## amorphous Al30Si30Mg26P14 oxide
r²SCAN+rVV10 results
remark: a learned potential made the glass
density d: 2.77 g/cm³

## YNbPt₂Sn₂ (No. 31)
r2SCAN results
remark: signs depend on the cell's orientation
d15: 0.3 pC/N
d24: 2.5 pC/N
d31: -0.6 pC/N
d32: 0.5 pC/N
d33: 0.6 pC/N